Calculated properties

We ran r2SCAN on Ca4Al6O13 (space group I-43m) and found that its r2SCAN BTE 4ph share of heat-carrying phonon scattering at T = 300 K is 7.5 %.
We ran r2SCAN on VCr2MnAl intermetallic (space group R3m) (temperature: 300) and found that its r2SCAN BTE 4ph share of heat-carrying phonon scattering at T = 300 K is 5.0 % and its phonon MFP at 50% of cumulative κ_L at 300 K from the Boltzmann transport equation with r2SCAN is 67.1 nm.